Calculated properties

formula; space group; method; result
NbVI6; P-31m; r2SCAN+D3(BJ); "unit cell volume 288.3 Å³; number of atoms in the cell 8"
YFe3; R-3m; GGA-PBE; "unit cell volume (hexagonal axes) 544.8 Å³; number of atoms in the cell 36"
1T-NiTe2; P-3m1; r2SCAN+rVV10; cell volume V (3 atoms) 67.86 Å³
NaTi2Cd2C; P63/mmc; r²SCAN; "unit-cell volume (12 atoms) 213.4 Å³; volume per atom 17.78 Å³"
MoW2S9; Cmmm; PET-MAD-S 1.6 (machine-learned potential); "unit cell volume (24 atoms) 654.2 Å³; volume per atom 27.26 Å³"
CsBH4; F-43m; r²SCAN; "cell volume V 395.0 Å³; number of formula units Z 4; volume per atom 16.46 Å³"
LaPtO4; P-1; HSE06; unit-cell volume (Z = 1) 87.21 Å³
LuCr3Se6; R-3; r2SCAN+rVV10; "cell volume (hexagonal axes) 655.2 Å³; number of formula units Z 3"
LiBeAs; P4/nmm; r²SCAN; "unit-cell volume 86.76 Å³; number of formula units Z 2"
Ca3Ir4Si4; I-43m; r²SCAN; "volume of the conventional unit cell 408.8 Å³; number of atoms in the cell 22"
B2 ScRh; -; r2SCAN0; "unit cell volume 32.66 Å³; number of formula units Z 1"
CaLaAlS4; P2_1/m; PET-MAD-S 1.6 (machine-learned potential); "volume of the unit cell (Z = 2) 330.6 Å³; volume per atom 23.61 Å³"
Mg2SnNb2O8; C2/c; r²SCAN; volume of the conventional unit cell (52 atoms) 648.4 Å³
Bi8Te3; R-3m; vdW-DF-cx; "volume of the unit cell (hexagonal axes, Z = 3) 1130 Å³; volume per atom 34.25 Å³"
rock-salt ZrN; Fm-3m; MS-B86bl; "volume of the unit cell (8 atoms) 96.68 Å³; volume per atom 12.08 Å³"
NbCo6Ti5; Cmmm; PET-OMat-S (machine-learned potential); unit cell volume (Z = 2) 325.0 Å³
Ba5TbTe3; Cm; r²SCAN; volume of the unit cell (Z = 2) 893.2 Å³
Nb2O5; P21/m; PBE+D3(BJ); volume of the unit cell (14 atoms) 180.7 Å³
Na3Ni2O4I; P2_1/m; r²SCAN; "cell volume 287.6 Å³; number of formula units Z 2"
TiGeMoO6; P-42_1m; HSE06; "volume of the unit cell 185.0 Å³; number of atoms in the cell 18"
NiWO4; P2/c; GGA-PBEsol; "unit cell volume (12 atoms) 125.1 Å³; volume per atom 10.43 Å³"
CsBi2; P6_3/mmc; GGA-PBE; "volume of the conventional unit cell 483.8 Å³; number of formula units Z 4"
CdZnS2; P3m1; PET-OMAD-S (machine-learned potential); "unit cell volume 87.59 Å³; number of formula units Z 1; volume per atom 21.90 Å³"
MnIr3; P-6m2; GGA-PBEsol; "cell volume V (Z = 1) 52.88 Å³; volume per atom 13.22 Å³"